formula	symmetry	theory	reflectance (450 nm) [%]	reflectance (550 nm) [%]	reflectance (633 nm) [%]	reflectance (650 nm) [%]
Nb2V3Fe	P63/mmc	DFT-r2SCAN	59	61	62	62